Computed values

When C15b HfNi5 is calculated with DFT-r2SCAN, the relative mass increase Δm/m0 for the first S uptake step is 13.6 %.